Computed values

DFT (PBEsol) run on YCI (C2/m, no. 12), wavelength: 633, thickness: 10 finished: lowest of the three principal plasma energies = 0.50 eV, energy width ΔE of the transparent range above the lowest plasmon resonance = 0.42 eV, reflectance at 633 nm = 28 %, Q_LSP (−ε′/ε″) at 633 nm = 0.00, L* value = 52, a* value = 11
DFT (PBEsol) run on SrCa3Pd (Pm-3m, no. 221), wavelength: 633, thickness: 10 finished: lowest of the three principal plasma energies = 3.41 eV, reflectance at 633 nm = 64 %, Q_LSP (−ε′/ε″) at 633 nm = 0.88, L* value = 86, a* value = -8, color coordinate b* = 17
r2SCAN+rVV10 run on rutile VO2 finished: lowest of the three principal plasma energies = 2.93 eV, solar absorptance of a flat surface = 60 %, Q_LSP (−ε′/ε″) at 633 nm = 0.00, reflectance at 633 nm = 5 %, polarization-dependent reflectance difference (633 nm) = 3 points
DFT (r2SCAN) run on Pd2Te4Se3 (P31m, no. 157), wavelength: 633, thickness: 10 finished: lowest of the three principal plasma energies = 5.78 eV, ratio of the two largest principal plasma energies (smaller/larger) = 0.94, reflectance at 633 nm = 74 %, Q_LSP (−ε′/ε″) at 633 nm = 0.85, L* value = 90, a* value = -2